At the r2SCAN (on a learned potential's structures, which DFT didn't relax again where its forces were small, with any size correction from that potential's own relaxations) level, WMg$_{3}$O$_{6}$ (space group Ia-3) (ion: Cu, by: interstitial, directions: 1) shows a diffusion barrier of interstitial copper along the most favourable path of 0.48 eV.